Calculated properties

KPbAs (#186) by r2SCAN shifted to the HSE06 gap+SOC -> calculated onset above band gap 0.08 eV, onset of direct absorption at 10 per μm 1.55 eV, direct absorption at 589 nm 25 per μm, efficiency of an ideal solar cell 0.5 μm thick by direct absorption 10.9 %
Ir7Cd (#225) by DFT-PBEsol (remark: doubtful) -> density of states within about 0.2 eV of the Fermi level 0.794 states/eV per atom
Zr8Bi2S (#12) by DFT-r2SCAN -> mean Bader charge (Zr) 0.60 e, mean Bader charge (Bi) -1.55 e, mean Bader charge (S) -1.68 e
W2HfSi2C5 (#156) by rSCAN (remark: doubtful: it includes the strain energy of another functional's geometry) -> formation energy 0.19 eV/atom
Ca2TiO4 (Pnma), Li on Ca's site, site 4a at 0 0 0 by r2SCAN with HSE06 band edges (remark: further charges may be stable) -> transition level above valence band (0/-1) 1.45 eV, transition level below conduction band (0/-1) 4.38 eV
non-crystalline hafnium zirconium titanium aluminum oxide (Hf0.3Zr0.25Ti0.23Al0.22O1.89) by r2SCAN+rVV10 (remark: a learned potential made the glass) -> density 5.98 g/cm³
MgIn2HfO6 (R3), at 300 K by DFT-r2SCAN -> lattice thermal conductivity 7.8 W/(m K), isotopically pure lattice thermal conductivity 7.8 W/(m K), lattice thermal conductivity in 100 nm grains 4.0 W/(m K), lattice thermal diffusivity 2.9 mm²/s, isochoric heat capacity 2.69 MJ/(m³ K), heat capacity weighted anharmonic linewidth percent of frequency 1.9
Zr2IrCu (#225) by DFT-r2SCAN -> states at the Fermi level 0.78 per eV per atom
Mn5Fe (100) surface (#65) by DFT-r2SCAN -> surface energy 1.77 J/m2
CuGaF6 (#148), calculated at 300 K by DFT-r2SCAN -> median free path (heat carriers) 32 nm, median speed (heat carriers) 3.4 km/s, median lifetime (heat carriers) 9.0 ps
Mg3La3IrPd2 (P-62m), (10-10) surface, 19.4 Å film by DFT-PBEsol -> work function 2.84 eV
La2H2ClI3 (#156), constrained to the Y2H2ClI3 lattice by PET-OMat-S+D3(BJ) (machine-learned potential) -> lowest optical phonon at the zone centre (negative if imaginary) 25.52 cm⁻¹
Ac2Ni2In (Cmmm) by DFT-r2SCAN -> permittivity at 633 nm (ε1) -4.0, permittivity at 633 nm (ε2) 21
BaMg4Zn (100) surface (#51), terminated by a half layer of Mg, with Mg and BaMgZn beneath by DFT-r2SCAN -> surface energy 0.76 J/m2
tetragonal AgInS2 (101) surface, S-terminated, with In beneath, from the bulk band edges by DFT-HSE06 -> surface electron affinity 4.96 eV
VNiRh2 (#123) by r2SCAN+SOC -> orbital moments (spins along c, V) -0.006 μB, orbital moments (spins along c, Ni) 0.032 μB, orbital moments (spins along a, V) -0.011 μB
SiCl3Br (Pmn21) by rVV10 -> lowest optical phonon at the zone centre (negative if imaginary) 31.61 cm⁻¹
C7H7NO6Sr (#2) by r2SCAN+rVV10 -> exfoliation energy 33.8 meV/Å², exfoliation energy 49 meV/atom, exfoliation energy without relaxing the layer 45.0 meV/Å², layer ionisation energy 6.02 eV
Y2Ge3N4 (Imm2) by DFT-r2SCAN -> density 5.77 g/cm³, cohesive energy 4.93 eV/atom, states at Fermi level 0.235 per eV per atom
MgNiAs (#129) by DFT-r2SCAN -> shear modulus 48.1 GPa, Young's modulus 124 GPa, Poisson ratio 0.29, density 5.68 g/cm³, hydrostatic bulk modulus 99.2 GPa, universal anisotropy index 0.13
Mg3Rh3Ga (#65) by DFT-r2SCAN -> magnetic moment 0.00 μB/atom
MnPd3Pt (#63) by DFT-r2SCAN -> sizes of spin moments (with spin-orbit coupling, Mn) 4.03 μB
tetragonal Mo5Si3 (110) grown on tetragonal AlInP2 (112) [zincblende (110)] by r2SCAN+rVV10 (remark: this method failed a lab check: work of separation) -> work of separation 2.53 J/m²
MnCoAl2 (#123) by DFT-r2SCAN -> log moment slope with log volume 2.34, hydrostatic bulk modulus 119 GPa
cubic Si (110) grown on orthorhombic perovskite GdGaO3 (001) by r2SCAN+rVV10 -> work of separation 2.12 J/m², shortest distance across 1.65 Å, interface dipole 0.612 eV
YZrGa6 (#123) by DFT-r2SCAN -> mean Bader basin volume (Y) 14.8 Å³, mean Bader basin volume (Zr) 15.3 Å³, mean Bader basin volume (Ga) 19.1 Å³
Ag2SiSe3 (#9) by TASK (remark: doubtful) -> hole mass (harmonic mean over directions) 1.193 m_e
Mg2Pb2S2TeSe (#6) by DFT-r2SCAN -> formation energy -0.95 eV/atom
Ca4IrCu (C2/c), (001) surface, 10.6 Å film by HISS -> calculated band gap 0.00 eV
Bi2S2Te (#12), uniaxial strain ∥ [100]: +0.75% by rVV10 (remark: doubtful: it relaxed to a cell whose proportions differ from the given one's by over 8%) -> calculated band gap 0.88 eV
C2H5NaO6P2Zn (#14), F on the O site (FO), 4e site (0.38, 0.54, 0.08) by DD-RSH-CAM -> transition level above valence band (+1/-1) 5.64 eV, transition level below conduction band (+1/-1) 3.52 eV
bonshtedtite (Na3Fe(CO3)(PO4)), (100)-oriented surface, O-terminated, with O and NaFeO2 beneath, from the bulk band edges by DFT-HSE06 -> surface ionization energy 5.24 eV